Calculated properties

Crystal	Symmetry	Method	Theoretical bandgap energy [eV]
BaGa₂O₄	Pnma	evGW0@r2SCAN	4.1